Calculated properties

LaPtGa (space group Pnma) by r²SCAN → mean atomic volume 21.6 Å³/atom
monoclinic vanadium sesquioxide (010) by r2SCAN+U+rVV10 → γ_surf 1.80 J m⁻²
Sr3CuFe2O9 (space group P-3m1) by HSE → calculated band-gap energy 0.00 eV
AgCuZrTe3 (space group C2/m), (40-1) surface, ending in Te over Cu and Te, from the bulk band edges by HSE → surface IP 5.06 eV
C11H9BrN4S (space group Pc) by r2SCAN+rVV10 → convex hull distance ΔE_hull 324 meV atom⁻¹, atomisation energy per atom 4.90 eV/atom, density ρ 1.84 g/cm³
zinc germanate (Zn2GeO4) (space group Cmmm) by GGA-PBEsol → lowest zone-center optical phonon frequency (negative if imaginary) 70.86 cm-1
Ba2Sr8Zn (space group C2/m) by r²SCAN → asymmetry parameter of the electric field gradient at Ba 0.35, asymmetry parameter of the electric field gradient at Zn 0.39
Mg3IrO6 (space group R-3) by r²SCAN → mean atomic volume 10.8 Å³/atom
CuPaS3 (space group Cmcm) by r2SCAN + SOC → valence-band spin splitting 0.00 meV, valence-band spin-splitting coefficient α 0.00 eV Å, conduction band spin-splitting energy 0.00 meV, k-linear conduction-band spin-splitting coefficient 0.00 eV Å
V2MoSi (space group Ama2) by r²SCAN → elastic stiffness constant C11 424 GPa, elastic stiffness constant C12 132 GPa, elastic stiffness constant C13 131 GPa, elastic stiffness constant C22 393 GPa, elastic stiffness constant C23 160 GPa, elastic stiffness constant C33 393 GPa
AgMgNiF6 (space group C2/c) by r2SCAN+U shifted to the HSE06 gap → refractive index at 589 nm for light polarized along b 2.03, n (λ = 589 nm, E at 41° to c) 2.07, refractive index for 589 nm light polarised at an angle of 39° to the a-axis 2.28
InGaS2Se (space group Cmc21) by LDA → mean atomic volume 22.5 Å³/atom
Hf4Zn3In (space group Pmmm) by r²SCAN → D(E_F) with spin-orbit interaction 0.65 per eV per atom
Tl2Sc2ZrSe6 (space group C2/m) by r2SCAN+rVV10 → average Bader volume of Tl 30.6 Å^3, average Bader volume of Sc 10.7 Å^3, average Bader volume of Zr 13.4 Å^3, average Bader volume of Se 33.2 Å^3
V2Pd4Cu3 (space group C2/m) by r²SCAN → mean Bader charge on vanadium atoms 1.20 e, mean Bader charge on palladium atoms -0.57 e, mean Bader charge on copper atoms -0.04 e
MgPtSi (space group Pnma) by r²SCAN → average linear TEC at T = 100 K 8.7 ppm/°C, average linear TEC at T = 200 K 12.4 ppm/°C, average linear TEC at T = 300 K 13.7 ppm/°C, average linear TEC at T = 400 K 14.2 ppm/°C, average linear TEC at T = 500 K 14.5 ppm/°C, average linear TEC at T = 700 K 14.7 ppm/°C
V5Mo4 (space group P-3m1) by GGA-PBEsol → lowest zone-center optical phonon frequency (negative if imaginary) 142.3 cm-1
HfPt5Sb (space group P4/mmm) by r²SCAN → heat of formation -0.79 eV/atom
Tl2Zn2PuTe4 (space group C2/m) by r2SCAN+rVV10 → Pu-site μ_spin magnitude (incl. SOC) 5.03 μB
MgZnCd2Te3Se (space group Cm) by PBEsol+D3(BJ) → electron effective mass m* 0.08 m₀
P63mc CdSe(10-10) on I41/a HfGeO4(112) by r2SCAN+rVV10 → ideal work of separation (W_sep) 0.48 J m⁻², smallest cross-interface atomic separation 1.83 Å, interface dipole barrier 0.16 eV
PrSi2P6 (space group Cmc2_1) by r²SCAN → hole effective mass along the c axis 0.84 m₀, effective hole mass parallel to a 2.4 m₀, effective mass of holes in the b direction 15 m₀
A15 V3As (space group Pm-3n) by r2SCAN with the coupling to phonons → r2SCAN Sommerfeld coefficient 5.31 mJ/(mol K²)
Ca3Mg2In2, (001) film, about 10 Å thick (on the ordered crystal's own axes), with Ba for the outermost Ca by LDA → vacuum work function 0.45 eV
Y5RhAu9 (space group I4mm) by r²SCAN → density ρ 12.49 g/cm³, energy above the convex hull of competing phases 38 meV atom⁻¹, atomisation energy per atom 4.66 eV/atom, density of states at the Fermi level 0.37 per eV per atom
La2AlN3 (space group C2/c) by r²SCAN → ω_max 888 cm-1, highest zone-centre LO frequency 888 cm-1, average phonon frequency ⟨ω⟩ 326 cm-1, first-moment Debye temperature 626 K, largest gap in the vibrational density of states (VDOS) 117 cm-1, zero-point energy 60.7 meV atom⁻¹
Ti3Co (space group Immm), +1.5% [100]/[001] shear strain by r²SCAN (remark: without LO-TO splitting) → highest-frequency Γ mode without LO–TO splitting 310 cm-1
Cd4PbS4Se (space group R3m) by PET-OMat-S (machine-learned potential) → mean atomic volume 28.7 Å³/atom
TiTa4W3 (space group Pmmm) by r²SCAN → shortest Ta–W distance 2.76 Å, shortest Ti–Ta distance 2.80 Å
KRhSnO4 (space group Imma) by r²SCAN → mean atomic volume 14.0 Å³/atom
GeAsS3F (space group C2/m) by HSE06+D3 → net magnetic moment μ 0.00 μ_B/atom
Ca2MgPd2 (space group Immm) by r²SCAN → √⟨u²⟩ per Cartesian component for Ca at 298 K 0.106 Å, √⟨u²⟩ per Cartesian component for Mg at 298 K 0.109 Å, √⟨u²⟩ per Cartesian component for Pd at 298 K 0.108 Å